Computed values

NbHf2SiC4 (space group P3m1, No. 156) by r2SCAN+D3(BJ) => formation energy per atom -0.19 eV atom⁻¹
BaCuScSeS2 (space group Cmcm, No. 63) by r2SCAN => ∂E_g/∂p -4.9 meV/GPa, theoretical volume deformation potential of the band gap a_V 0.28 eV, theoretical hydrostatic deformation potential of the lowest direct gap (dE/d ln V) -0.33 eV, bulk modulus of elasticity 57.2 GPa
C9H10N2OS (space group P21, No. 4) by r2SCAN+rVV10 => E(VB) − E(VB−1) 0.00 eV
HoNi2Si3 (space group I4/mmm, No. 139) by r2SCAN (remark: 4f moments left out; the magnetic order is undecided) => net spin moment 0.00 μB/atom
Zn2WO4 (space group C2/c, No. 15) by r2SCAN+U => distance between the nearest tungsten and oxygen atoms 1.78 Å, distance between the nearest zinc and oxygen atoms 1.99 Å
Nd2CuScS5 (space group Cmc21, No. 36) by r2SCAN => Bader volume averaged over Nd sites 18.5 Å^3, Bader volume averaged over Cu sites 12.7 Å^3, Bader volume averaged over Sc sites 10.1 Å^3, Bader volume averaged over S sites 24.8 Å^3
Mg4SnSe5 (space group Imm2, No. 44) by PBEsol => theoretical band gap E_g 1.11 eV
Y3Pt on amorphous Al2O3 by r2SCAN with HSE06 band edges (remark: a learned potential made the glass; doubtful) => Φ_Bp 4.981 eV
Rb2Np3RuO12 (space group P-1, No. 2) by r2SCAN+U => unsigned on-site spin magnetic moment (Ru, w/ SOC) 1.03 μB, net spin moment with SOC 2.92 μB per formula unit
CdAu2Sn (space group Fm-3m, No. 225) by HISS+SOC => frequency of the lowest Γ-point optical mode (negative values denote imaginary frequencies) 53.29 1/cm
ZrAg4 (space group I4/m, No. 87) by HISS => theoretical band gap E_g 0.00 eV
NiICl (space group C2/m, No. 12) by r2SCAN+U+rVV10 => unsigned on-site spin magnetic moment (Ni, w/ SOC) 1.58 μB, unsigned on-site spin magnetic moment (I, w/ SOC) 0.16 μB